r2SCAN run on ZrLi2TeO6 (R3) finished: E_f(V_O) at the surface = 0.90 eV